Calculated properties

formula  symmetry  case  expt.  method  result
alpha-quartz silicon(IV) oxide  -  -  band gap = 9.0 eV (quartz, approximate)  HSE06 hybrid DFT  calculated E_gap 7.78 eV
lutetium bismuth oxide LuBiO2  No. 166  (0001) facet, outermost layer O, subsurface Lu and, on the other side, outermost layer Bi, subsurface O  -  r2SCAN meta-GGA  average surface formation energy 0.88 J m⁻²; isotropic part of the mean tensile surface stress 0.8 N/m